{"compound": "Cs2MgS2", "space_group": "Ibam", "method": "r2SCAN", "Eg (r2SCAN, no SOC) [eV]": 3.44}